Calculated properties

When GeMgN4Si2 in I-4 is calculated with optB86b-vdW, the cell volume V (Z = 2) is 184.3 Å³.
We ran OFR2 on Cu9Mn2Sb in P4/mmm and found that its cell volume V is 153.6 Å³ and its number of atoms in the cell is 12.
When In4MgO8Zn in F-43m is calculated with DFT (PBEsol), the cell volume V (56 atoms) is 710.2 Å³ and the volume per atom is 12.68 Å³.
We ran DFT (r2SCAN) on AsTi in P6_3/mmc and found that its cell volume V (Z = 6) is 207.8 Å³.
When ClI3Sn in P6_3mc is calculated with HSE06+D3, the cell volume V (Z = 2) is 497.0 Å³.
We ran PET-OMat-S+D3(BJ) (machine-learned potential) on AcNaPb2S4 in Fmmm and found that its cell volume V is 824.9 Å³, its number of formula units Z is 4 and its volume per atom is 25.78 Å³.
When HfB in Cmcm is calculated with DFT (PBEsol), the cell volume V is 101.4 Å³ and the number of formula units Z is 4.
When Pb3Se2Te in P21/m is calculated with MACE-MPA-0 (machine-learned potential), the cell volume V (12 atoms) is 383.2 Å³.
When L12 LaSn3 in Pm-3m is calculated with DFT (PBEsol), the cell volume V (Z = 1) is 105.9 Å³.
When Cu2LiS3SeTa in Ima2 is calculated with hybrid DFT (HSE06), the cell volume V is 770.0 Å³ and the number of formula units Z is 4.
When Co2NiGe6 in P-3m1 is calculated with DFT (PBE), the cell volume V (Z = 1) is 138.4 Å³.
When Ba2F8Nb in Cm is calculated with DFT (r2SCAN), the cell volume V is 339.2 Å³ and the number of formula units Z is 2.